PdAg3 (P63/mmc) by PET-MAD-S 1.6 (machine-learned potential) -> volume of the conventional unit cell 134.1 Å³, number of formula units Z 2, volume per atom 16.76 Å³
WRh2Cu (Fmmm) by HSE -> volume of the conventional unit cell (16 atoms) 216.4 Å³
Al2NP (Pmc2_1) by GGA-PBEsol -> volume of the conventional unit cell (8 atoms) 117.7 Å³
YCoAl2 (Cmcm) by SG4 -> volume of the conventional unit cell (Z = 4) 275.2 Å³
Li2TiN2 (P-3m1) by r²SCAN+D4 -> volume of the conventional unit cell (5 atoms) 43.20 Å³
Mn4FeCo7Si4 (Pmm2) by r²SCAN -> volume of the conventional unit cell (16 atoms) 176.6 Å³, volume per atom 11.04 Å³
AlInS2Se (Cc) by r²SCAN -> volume of the conventional unit cell 554.9 Å³, number of atoms in the cell 20
rhombohedral BaBiO3 (R-3) by HSE -> volume of the conventional unit cell (hexagonal axes, 30 atoms) 493.0 Å³
LaMnAgSi2 (I-4m2) by r²SCAN -> volume of the conventional unit cell 193.0 Å³, number of atoms in the cell 10
Ir5Co (P4/mmm) by GGA-PBEsol -> volume of the conventional unit cell 80.75 Å³, number of formula units Z 1
AgI (P4/nmm) by HSE06+D3 -> volume of the conventional unit cell 346.3 Å³, number of atoms in the cell 12, volume per atom 28.86 Å³
Hf12Ir3Pt (Fm-3) by PET-MAD-S 1.6 (machine-learned potential) -> volume of the conventional unit cell (Z = 4) 1231 Å³
ZnSnO2 (P4mm) by LDA -> volume of the conventional unit cell 63.09 Å³, number of formula units Z 1
CoSnO2 (P6_3/mmc) by HISS -> volume of the conventional unit cell 95.74 Å³, number of atoms in the cell 8
YNbO4 (P2/c) by GGA-PBE -> volume of the conventional unit cell (Z = 2) 149.6 Å³
4H-Cu (P63/mmc) by GFN1-xTB (tight binding) -> volume of the conventional unit cell 55.99 Å³, number of atoms in the cell 4
cubic Laves phase TaCr2 by MACE-MPA-0 (machine-learned potential) -> volume of the conventional unit cell (Z = 8) 333.6 Å³, volume per atom 13.90 Å³
Ga2SiTe (I-42d) by HSE06+D3 -> volume of the conventional unit cell 398.4 Å³, number of formula units Z 4
ScInO3 (R3c) by RPBE -> volume of the conventional unit cell (hexagonal axes) 390.5 Å³, number of atoms in the cell 30, volume per atom 13.02 Å³
CsK3Cl4 (Pm-3m) by CHGNet 0.3.0 (machine-learned potential) -> volume of the conventional unit cell 283.0 Å³, number of atoms in the cell 8
TlGaSe2 (I222) by GGA-PBE -> volume of the conventional unit cell (Z = 4) 441.1 Å³
zinc-blende InSb by GGA-PBE -> volume of the conventional unit cell 291.2 Å³, number of formula units Z 4
Dy2O2Te (I4/mmm) by r²SCAN -> volume of the conventional unit cell 190.2 Å³, number of formula units Z 2
HfS (Fm-3m) by r²SCAN -> volume of the conventional unit cell 136.5 Å³, number of formula units Z 4